Calculated properties

1. cubic Cr(110) on a cubic Fe(110) substrate: r²SCAN+rVV10 separation work 5.65 J/m^2, minimum interfacial distance 2.52 Å, contact potential difference (CPD) 0.01 eV
2. cubic PtAl(100) on a cubic MgAg(100) substrate: r²SCAN+rVV10 separation work 2.20 J/m^2, minimum interfacial distance 2.52 Å, contact potential difference (CPD) 0.35 eV
3. cubic Au(111) on a cubic InAs(111)A substrate: r²SCAN+rVV10 (remark: this method failed a lab check: work of separation) separation work 1.37 J/m^2
4. orthorhombic BiCuS2(001) on a cubic GaSb(100) substrate: r²SCAN+rVV10 separation work 0.53 J/m^2, minimum interfacial distance 2.37 Å
5. cubic ScRh3(100) on a tetragonal Mo2N(001) substrate: r²SCAN+rVV10 separation work 4.06 J/m^2, minimum interfacial distance 2.18 Å, contact potential difference (CPD) 1.24 eV
6. trigonal MgCl2(0001) on a tetragonal La2O2Te(101) substrate: r²SCAN+rVV10 separation work 0.257 J/m^2, minimum interfacial distance 3.27 Å, interface dipole potential step ΔV -0.0212 eV
7. cubic ScNiBi(110) on an orthorhombic Ca2Si(011) substrate: r²SCAN+rVV10 separation work 1.34 J/m^2, minimum interfacial distance 2.46 Å, interface dipole potential step ΔV 1.63 eV
8. cubic Ag(100) on an orthorhombic Ba2PdF6(100) substrate: r²SCAN+rVV10 (remark: this method failed a lab check: work of separation) separation work 0.533 J/m^2